First-principles data

We ran r²SCAN+U (on a learned potential's structures, which DFT didn't relax again where its forces were small, with any size correction from that potential's own relaxations) on FeGa₃La₄O₁₂ in R-3c (ion: O, by: vacancy, directions: 3) (remark: here with no correction for the supercell's size) and found that its migration barrier for O by vacancies in all three directions is 0.40 eV.